DFT results

Ga2Au2ZrCa [#187]
functional: DFT (r2SCAN)
C_abs/V of a small sphere in water (400–700 nm): 12 μm²/μm³
C_abs/V of a small sphere in water (700–1350 nm): 4.3 μm²/μm³

BaScO(AsO4) [C2/c]
functional: DFT (r2SCAN)
remark: elastically unstable
elastic modulus c46: 20.1 GPa

Ti4CoGa3 [Pmm2]
functional: r²SCAN + spin-orbit coupling
orbital magnetic moment of cobalt with spins along the a axis: 0.035 Bohr magnetons
orbital magnetic moment of cobalt with spins along c: 0.038 Bohr magnetons

Sr3Ba3As4P2 [#189]
functional: r²SCAN+rVV10
energy separation between the two highest valence bands: 0.00 eV

AgPt4Mg5 [#123]
functional: DFT (r2SCAN)
compression modulus: 114 GPa

Fe2RbTe3 [#63]
functional: r²SCAN+rVV10
effective mass of holes in the a direction: 0.70 mₑ
hole eff. mass (c direction): 0.77 mₑ
m_h* along b: 1.4 mₑ

Heusler GaMnCo2, (111) in-plane biaxial strain of -2%
functional: PBEsol+DMFT
maximum PM-phase persistent d-shell moment: 3.222 Bohr magnetons
maximum short-time (τ = 0) d-shell moment: 3.447 Bohr magnetons

Ga4Ca3Ge4 [#12]
functional: DFT (r2SCAN)
average Bader volume of Ca: 15.0 Å^3
average Bader volume of Ga: 22.0 Å^3
average Bader volume of Ge: 26.9 Å^3

HfSc2MgN4 [#10], holes in the valence band
functional: r²SCAN + spin-orbit coupling
remark: The undoped crystal's own electrons and holes change the coefficient by 10 μV/K or more up to 10¹⁸ per cm³ at 300 K, up to 10²⁰ at 600 K and up to 10²⁰ at 900 K, and the second set's often at heavier doping and lower temperature too. Those values, of which some even have their sign reversed, hang on the gap, and on giving electrons and holes the same relaxation time. r2SCAN usually makes a gap too narrow. HSE06 gives these bands a gap of 0.72 eV
(PF/τ)_max (300 K, abs(S) ≥ 100 μV/K): 8.5 ×10¹⁰ W/(m K² s)

TaTiCrO6 [#102]
functional: r²SCAN+U
compression modulus: 235 GPa

TlAl16Sb15O48 [R3], gap: HSE06
functional: the Bethe-Salpeter equation (on r²SCAN's bands)
BSE binding energy of the lowest singlet exciton: 0.552 eV
exciton singlet–triplet splitting: 447.9 meV

Ga6AsSb5 [C2], neutral F interstitial, 36-atom cell, from the pure elements
functional: DFT-PBEsol
defect formation energy: -2.07 eV

ZnHgCdMgTe4 [#6]
functional: DFT-PBEsol
lowest zone-center optical phonon frequency (negative if imaginary): 26.08 1/cm

SnCdRb2O4 [#82]
functional: DFT (r2SCAN)
volume per atom: 19.4 Å^3/atom

Mg2TeS [#156]
functional: r²SCAN+rVV10
energy above the hull (EAH): 91 meV/atom
atomization energy per atom: 3.58 eV/atom
crystal density: 3.14 g/cm^3
DFT+SOC formation energy: -1.269 eV/atom

InBi4Te7 [#164]
functional: r²SCAN+rVV10
number of electrons in occupied 6s states per Bi atom: 2.0
centre of gravity of the occupied Bi 6s states with respect to the Fermi energy: -11.19 eV
number of electrons in occupied 6p states per Bi atom: 2.6
number of electrons in occupied 5s states per In atom: 1.4
centre of gravity of the occupied In 5s states with respect to the Fermi energy: -4.72 eV
number of electrons in occupied 5p states per In atom: 1.6

CdYSi [#189]
functional: DFT (r2SCAN)
room-temperature resistivity: 98.8 μΩ·cm

FeNi2 [I4/mmm]
functional: DFT (r2SCAN)
compression modulus: 204 GPa

Ca (111) (Fm-3m)/InGaO3 (0001) (P6_3/mmc)
functional: r²SCAN+rVV10
remark: this method failed a lab check: work of separation
work of separation: 3.42 J/m²

BeP2O6 [#14]
functional: DFT (r2SCAN)
isochoric specific heat capacity (298 K): 0.770 J g⁻¹ K⁻¹

TiSeS4 [P2/m], -3.6% biaxial strain in the (100) plane
functional: HSE06+D3
calculated minimum direct band gap: 1.179 eV
median photon energy of the optical transitions: 3.588 eV
ΔE vs. the undeformed cell: 32.68 meV/atom
average in-plane stress (σ_xx + σ_yy)/2 (tensile > 0): -7.239 GPa

WCu2Se4 [#121]
functional: r²SCAN+rVV10 and r²SCAN
⟨ħω_LO⟩: 28 meV

Pt7Lu [#225]
functional: PET-OMAD-S (machine-learned potential)
formation energy from the elements: -0.43 eV/atom

MgCaK2F6 [#225]
functional: DFT (r2SCAN)
formation energy from the elements: -3.64 eV/atom

La6CS5 [C2/m]
functional: DFT (r2SCAN)
formation energy from the elements: -2.09 eV/atom

IrLi2Si3 [#194]
functional: DFT (r2SCAN)
critical temperature T_c (Coulomb pseudopotential μ* = 0.10): 3.7 K
critical temperature T_c (Coulomb pseudopotential μ* = 0.16): 1.2 K

AlLa2Si2 [#55]
functional: DFT (r2SCAN)
number of electrons in occupied 5d states per La atom: 2.3
centre of gravity of the occupied La 5d states with respect to the Fermi energy: -2.21 eV
number of electrons in occupied 4f states per La atom: 0.2
centre of gravity of the occupied La 4f states with respect to the Fermi energy: -1.61 eV
number of electrons in occupied 3p states per Al atom: 1.9
centre of gravity of the occupied Al 3p states with respect to the Fermi energy: -2.29 eV

Nb5TiC6 [#12]
functional: DFT (r2SCAN)
elastic modulus c44: 235 GPa
elastic modulus c55: 238 GPa
elastic modulus c66: 207 GPa
elastic modulus c15: -37.2 GPa
elastic modulus c25: 35.2 GPa
elastic modulus c35: 1.2 GPa

Pt2Sc3 [#164], (10-10) face, thickness t = 15.7 Å
functional: r²SCAN+rVV10
electronic density of states near the Fermi level (within about 0.2 eV): 0.717 states/eV per atom

PtCe [#63], (001) face, terminated by PtCe over PtCe
functional: DFT (r2SCAN)
change in distance of the outermost Ce atoms from the slab midplane on relaxation: -0.06 Å
change in distance of the outermost Pt atoms from the slab midplane on relaxation: -0.18 Å

CuCa2LiN2 [#136]
functional: DFT (r2SCAN)
electric field gradient (EFG) V_zz at lithium nuclei: -0.68 ×10²¹ V/m²
EFG asymmetry parameter η at the Li site: 0.13
magnitude of C_Q(Li): 0.657 MHz
frequency of the uppermost Li NQR line: 0.329 MHz
electric field gradient (EFG) V_zz at calcium nuclei: -2.47 ×10²¹ V/m²
EFG asymmetry parameter η at the Ca site: 0.00

Zn8RuSc3 [#156], Mössbauer hyperfine parameters of 99Ru
functional: DFT (r2SCAN)
chemical isomer shift of Ru relative to ruthenium metal: -0.62 mm/s
Ru quadrupole coupling constant: 0.10 mm/s
electric field gradient (EFG) V_zz at ruthenium nuclei: 1.32 ×10²¹ V/m²
EFG asymmetry parameter η at the Ru site: 0.00